1. Y5Mg (Cm): r2SCAN energy above hull 46 meV/atom, cohesive energy 3.71 eV/atom, states at Fermi level 1.01 per eV per atom, unenhanced Sommerfeld coefficient 14.28 mJ/(mol K²), density 4.09 g/cm³
2. CoZn6 (Fm-3m): r2SCAN energy above hull 58 meV/atom, cohesive energy 1.94 eV/atom, states at Fermi level 0.38 per eV per atom, unenhanced Sommerfeld coefficient 6.23 mJ/(mol K²), density 7.55 g/cm³
3. TiNbB4 (Immm): r2SCAN energy above hull 0.0 meV/atom, cohesive energy 6.93 eV/atom, states at Fermi level 0.24 per eV per atom, unenhanced Sommerfeld coefficient 3.36 mJ/(mol K²), density 5.73 g/cm³
4. Rb2Np2TiS6 (C2/m): r²SCAN+rVV10 energy above hull 61 meV/atom, cohesive energy 4.96 eV/atom, states at Fermi level 0.10 per eV per atom, unenhanced Sommerfeld coefficient 2.5 mJ/(mol K²), density 4.79 g/cm³, formation energy with spin-orbit coupling -1.751 eV/atom
5. Y2NiPt (Amm2): r2SCAN energy above hull 0.0 meV/atom, cohesive energy 5.51 eV/atom, states at Fermi level 0.73 per eV per atom, unenhanced Sommerfeld coefficient 6.88 mJ/(mol K²), density 8.44 g/cm³, formation energy with spin-orbit coupling -0.851 eV/atom
6. NiIrPt6 (I4/mmm): r2SCAN energy above hull 34 meV/atom, cohesive energy 5.75 eV/atom, states at Fermi level 1.13 per eV per atom, unenhanced Sommerfeld coefficient 21.20 mJ/(mol K²), density 20.11 g/cm³, formation energy with spin-orbit coupling -0.010 eV/atom
7. ScZr5Au6 (Cm): r2SCAN energy above hull 41 meV/atom, cohesive energy 5.02 eV/atom, states at Fermi level 0.58 per eV per atom, unenhanced Sommerfeld coefficient 16.4 mJ/(mol K²), density 11.79 g/cm³, formation energy with spin-orbit coupling -0.642 eV/atom
8. HfZnAl4 (Cmmm): r2SCAN energy above hull 90 meV/atom, cohesive energy 3.90 eV/atom, states at Fermi level 0.35 per eV per atom, unenhanced Sommerfeld coefficient 4.98 mJ/(mol K²), density 5.92 g/cm³, formation energy with spin-orbit coupling -0.203 eV/atom
9. VPt3Zn2 (P4/mmm): r2SCAN energy above hull 8 meV/atom, cohesive energy 4.75 eV/atom, states at Fermi level 0.35 per eV per atom, unenhanced Sommerfeld coefficient 4.98 mJ/(mol K²), density 14.87 g/cm³, formation energy with spin-orbit coupling -0.615 eV/atom
10. NiRhPt2 (P4/mmm): r2SCAN energy above hull 29 meV/atom, cohesive energy 5.43 eV/atom, states at Fermi level 1.22 per eV per atom, unenhanced Sommerfeld coefficient 11.52 mJ/(mol K²), density 16.49 g/cm³, formation energy with spin-orbit coupling -0.064 eV/atom
11. Y6MgIn5 (Cmmm): r2SCAN energy above hull 31 meV/atom, cohesive energy 3.76 eV/atom, states at Fermi level 0.47 per eV per atom, unenhanced Sommerfeld coefficient 13.4 mJ/(mol K²), density 5.91 g/cm³
12. Sc2Pt4AlSi (Amm2): r2SCAN energy above hull 42 meV/atom, cohesive energy 6.09 eV/atom, states at Fermi level 0.27 per eV per atom, unenhanced Sommerfeld coefficient 5.12 mJ/(mol K²), density 11.92 g/cm³, formation energy with spin-orbit coupling -1.191 eV/atom
13. Ca2Pd3Au9 (C222): r2SCAN energy above hull 0.0 meV/atom, cohesive energy 3.82 eV/atom, states at Fermi level 0.21 per eV per atom, unenhanced Sommerfeld coefficient 6.9 mJ/(mol K²), density 13.72 g/cm³, formation energy with spin-orbit coupling -0.447 eV/atom
14. LiAgRhCl6 (P-31c): r2SCAN energy above hull 36 meV/atom, cohesive energy 2.96 eV/atom, states at Fermi level 0.45 per eV per atom, unenhanced Sommerfeld coefficient 9.63 mJ/(mol K²), density 3.76 g/cm³
15. Ba2Zn3 (Immm): r2SCAN energy above hull 0.0 meV/atom, cohesive energy 1.91 eV/atom, states at Fermi level 0.56 per eV per atom, unenhanced Sommerfeld coefficient 6.60 mJ/(mol K²), density 5.25 g/cm³
16. Mn2NiGe (F-43m): r2SCAN energy above hull 77 meV/atom, cohesive energy 3.94 eV/atom, states at Fermi level 0.52 per eV per atom, unenhanced Sommerfeld coefficient 4.96 mJ/(mol K²), density 7.76 g/cm³